crystal & space group & functional & result \\
\hline
Nb4MoIr5 & P4/mmm, #123 & r2SCAN meta-GGA & energy above hull 24 meV/atom; cohesive energy 7.22 eV/atom; states at Fermi level 0.77 per eV per atom; unenhanced Sommerfeld coefficient 18.1 mJ/(mol K²); density 15.2 g/cm³; formation energy with spin-orbit coupling -0.526 eV/atom \\
Ca4LaPd5 & P4/mmm, #123 & r2SCAN meta-GGA & energy above hull 25 meV/atom; cohesive energy 3.97 eV/atom; states at Fermi level 0.32 per eV per atom; unenhanced Sommerfeld coefficient 7.6 mJ/(mol K²); density 6.21 g/cm³ \\